Calculated properties

SrGaSn (P63mc) was studied in PBE, where its lowest plasma frequency of any direction equals 2.55 eV, its highest plasma frequency of any direction equals 4.91 eV, its root-mean-square Fermi velocity equals 6.73 10⁵ m/s, its resistivity times mean free path equals 27.2 10⁻¹⁶ Ω m², its resistivity times mean free path, along the best axis equals 14.3 10⁻¹⁶ Ω m² and its resistivity times mean free path, along the worst axis equals 49.8 10⁻¹⁶ Ω m².
AlNi<sub>2</sub>V<sub>2</sub> (I4/mmm, #139) was studied in PBE, where its lowest plasma frequency of any direction equals 2.89 eV, its highest plasma frequency of any direction equals 3.76 eV, its root-mean-square Fermi velocity equals 2.16 10⁵ m/s, its resistivity times mean free path equals 10.7 10⁻¹⁶ Ω m², its resistivity times mean free path, along the best axis equals 8.8 10⁻¹⁶ Ω m² and its resistivity times mean free path, along the worst axis equals 19.0 10⁻¹⁶ Ω m².
CoScP (Pnma, #62) was studied in PBEsol, where its lowest plasma frequency of any direction equals 2.06 eV, its highest plasma frequency of any direction equals 2.79 eV, its root-mean-square Fermi velocity equals 1.94 10⁵ m/s, its resistivity times mean free path equals 17.1 10⁻¹⁶ Ω m², its resistivity times mean free path, along the best axis equals 13.3 10⁻¹⁶ Ω m² and its resistivity times mean free path, along the worst axis equals 23.9 10⁻¹⁶ Ω m².
Within r²SCAN, PdSrSi (P2<sub>1</sub>3, #198) is found to have a lowest plasma frequency of any direction of 2.58 eV, a highest plasma frequency of any direction of 2.58 eV, a root-mean-square Fermi velocity of 5.50 10⁵ m/s, a resistivity times mean free path of 41.1 10⁻¹⁶ Ω m², a resistivity times mean free path, along the best axis of 41.1 10⁻¹⁶ Ω m² and a resistivity times mean free path, along the worst axis of 41.1 10⁻¹⁶ Ω m².
Within r²SCAN, Y3Ag3Hg2 (P-62m) is found to have a lowest plasma frequency of any direction of 2.64 eV, a highest plasma frequency of any direction of 4.75 eV, a root-mean-square Fermi velocity of 3.54 10⁵ m/s, a resistivity times mean free path of 18.1 10⁻¹⁶ Ω m², a resistivity times mean free path, along the best axis of 10.6 10⁻¹⁶ Ω m² and a resistivity times mean free path, along the worst axis of 27.9 10⁻¹⁶ Ω m².